* Sc5HfRh6 (Cmmm): DFT (r2SCAN) theoretical band gap 0.00 eV
* MgCuZnCdSe4 (I-4), at 4 GPa: DFT (r2SCAN) theoretical band gap 0.00 eV
* LiVCoAl (F-43m), +1.2% biaxial strain in the (001) plane: DFT (PBEsol) theoretical band gap 0.20 eV
* C12H10N4 (P2_1/c): hybrid DFT (HSE06) theoretical band gap 3.41 eV
* Ti5Ge (Cmmm): DFT (r2SCAN) theoretical band gap 0.00 eV
* rock-salt YN (Fm-3m), -1.5% uniaxial strain along [001]: hybrid DFT (HSE06) theoretical band gap 0.99 eV [measured: unstrained YN (Fm-3m): band gap = 1.5 eV]
* KAgMnBr6 (P312): hybrid DFT (HSE06) theoretical band gap 0.56 eV
* ThCr2Si2-type SrCo2Si2 (I4/mmm), +1% biaxial strain in the (001) plane, other dimensions held: DFT (r2SCAN) theoretical band gap 0.00 eV
* AuCuFe2O4 (P-6m2), +2.4% biaxial strain in the (0001) plane: DFT (r2SCAN) theoretical band gap 0.16 eV
* YSc3Hf2N6 (C2/m): hybrid DFT (HSE06) theoretical band gap 0.00 eV
* Fe2(SeO3)3 (ferric selenite) (P6_3/m): hybrid DFT (HSE06) theoretical band gap 3.66 eV
* NbCuNi6 (Cmmm), -1% biaxial strain in the (001) plane: r2SCAN+SOC theoretical band gap 0.00 eV
* fülöppite (Pb3Sb8S15): DD-RSH-CAM with r2SCAN's spin-orbit coupling theoretical band gap 2.20 eV [measured: band gap = 1.6 eV (fülöppite)]
* Cu3GeTe2 (P63/mmc), on the lattice of Ni3GeTe2: r2SCAN+rVV10 theoretical band gap 0.00 eV
* RbB4N4 (P-3m1): r2SCAN+rVV10 theoretical band gap 0.00 eV
* Sr3B2S6 (C2/c): hybrid DFT (HSE06) theoretical band gap 3.30 eV
* NbSBr (F-43m): hybrid DFT (HSE06) theoretical band gap 1.08 eV
* Ag2BeSiO4 (Pca2_1): hybrid DFT (HSE06) theoretical band gap 2.32 eV
* Y3RhPt2In2Ge (Amm2): DFT (r2SCAN) theoretical band gap 0.00 eV
* PdNb3S6 (R-3): hybrid DFT (HSE06) theoretical band gap 0.00 eV
* CuCd2GaSe4 (I-4), -2.4% biaxial strain in the (110) plane: DD-r2SCANH theoretical band gap 1.26 eV
* ordered PbSe0.2Te0.8 (R3m): HISS theoretical band gap 1.11 eV
* C16H6Cl2N4 (P21/c), at 4 GPa: mBEEF theoretical band gap 1.37 eV
* Li3Bi2PuSe6 (C2/m): hybrid DFT (HSE06) theoretical band gap 2.18 eV
* FeRhNi2(100) (I4/mmm), 5.3 Å film: hybrid DFT (HSE06) theoretical band gap 0.00 eV
* Y2Pt3CuAl2 (P3m1): hybrid DFT (HSE06) theoretical band gap 0.00 eV
* Bi2Te3 (bismuth telluride) (P-3m1), -1% biaxial strain in the (0001) plane: HSE06+D3 theoretical band gap 1.14 eV [measured: unstrained Bi2Te3 (R-3m): band gap = 0.15 eV (0 K)]
* stannite-type Cu2HgSnSe4, +2.4% biaxial strain in the (001) plane: DFT (r2SCAN) theoretical band gap 0.00 eV [measured: unstrained Cu2HgSnSe4 (tetragonal, I-42m): band gap = 0.17 eV]
* CuMg2InW4O16 (C2): hybrid DFT (HSE06) theoretical band gap 2.77 eV
* Ti2Mo (Pnma): DFT (r2SCAN) theoretical band gap 0.00 eV
* Fe2Ni9Sb (P4/mmm): DFT (r2SCAN) theoretical band gap 0.00 eV
* RbPuTe2 (R-3m): hybrid DFT (HSE06) theoretical band gap 1.38 eV